[r2SCAN] ZnFe5 (space group Cmmm): nearest neighbours (Fe–Fe) = 2.44 Å, nearest neighbours (Fe–Zn) = 2.51 Å
[mBEEF] BaScSi (space group P4/nmm), Sb substituting for Si, 1 in 8: density of states within about 0.4 eV of the Fermi level = 0.815 states/eV per atom
[r2SCAN and HSE06] RuBaTeO6 (space group P312): strongest infrared line = 408 cm-1, strongest infrared line's intensity = 2861 km/mol, total infrared intensity = 5452 km/mol, highest polar longitudinal frequency = 701 cm-1
[r2SCAN] AlRuMnTa (space group F-43m): volume = 14.1 Å³/atom
[r2SCAN] Ga3PtTi2 (space group P6_3/mmc): net magnetic moment = 0.00 μB/atom
[r2SCAN] Pt6Co2V (space group Fmmm): quadrupole coupling size (Co) = 45.2 MHz, highest NQR line (Co) = 9.69 MHz
[r2SCAN] ordered CdS0.6Te0.4 (space group I-4m2), -0.75% uniaxial strain along [001]: lowest optical phonon at the zone centre (negative if imaginary) = 28.31 cm⁻¹
[r2SCAN+rVV10] Zn(NH2)F (space group P212121): formation energy = -1.08 eV/atom
[r2SCAN] Ba2Mg4GaSn3 (space group P-4m2): density = 4.65 g/cm³
[r2SCAN] Pd5Pt6Zn (space group Immm): permittivity at 633 nm (ε1) = -20, permittivity at 633 nm (ε2) = 21
[r2SCAN] BaAgSi3 (space group I4mm): nearest neighbours (Si–Si) = 2.56 Å, nearest neighbours (Ag–Si) = 2.59 Å, nearest neighbours (Ba–Si) = 3.38 Å
[HSE06] Al3B3N4As2 (space group P3m1): formation energy = -0.48 eV/atom